CsCl-type TmAu (space group Pm-3m) | MACE-MPA-0 (a learned potential that was trained on PBE), at its own relaxed structure and not DFT's | conventional cell volume 44.96 Å³ | number of formula units Z 1
Mg₂SnTa₂O₉ (space group R3̄c) | hybrid DFT (HSE06) | conventional cell volume (hexagonal axes) 953.4 Å³ | number of atoms in the cell 84